Simulation summary

| Crystal | Symmetry | System | Functional | Remark | Calculated energy gap [eV] | experimental value |
|---|---|---|---|---|---|---|
| intermetallic Ag8Cu (0001) | R-3, no. 148 | 6.9-Å-thick slab | DFT-LDA | - | 0.00 | - |
| wurtzite GaN | P63mc | +1.2% uniaxial strain along [11-20] | DFT (PBEsol) | - | 1.85 | unstrained GaN (wurtzite, P63mc): band gap 3.42 eV (300 K) |
| potassium lead tantalum oxide KPbTa2O6 | Fm-3m, no. 225 | under uniaxial strain of +2% in the [110] direction | HSE06 hybrid DFT | - | 0.00 | - |
| CuIrAsO6 | P-31c, no. 163 | - | HSE06 hybrid DFT | - | 0.41 | - |
| K2Fe(SO4)2·2H2O | P-1, no. 2 | - | HSE06 hybrid DFT | - | 4.35 | - |
| PbCd5Te2S4 | P1, no. 1 | - | PBE0 | - | 2.72 | - |
| hexagonal GST-147 | P-3m1, no. 164 | - | r2SCAN+rVV10 | - | 0.31 | GeSb4Te7 (amorphous): optical gap 0.5 eV (film, optical transmission) |
| Cu2ZnSiS2Te2 | C2, no. 5 | biaxially strained by -0.75% in the (001) plane | HSE06 hybrid DFT | - | 1.80 | - |
| francium sodium terbium bromide Fr2NaTbBr6 | Fm-3m, no. 225 | - | r2SCAN+rVV10 | 4f levels left out | 4.77 | - |
| ZrSi3C4 | P-4m2, no. 115 | - | N12-SX | - | 1.24 | - |
| SrSi2O5 | C2/c, no. 15 | - | HSE06 hybrid DFT | - | 6.38 | - |
| platinum thorium telluride PtTh3Te2 | C2/m, no. 12 | - | HSE06 hybrid DFT | - | 0.00 | - |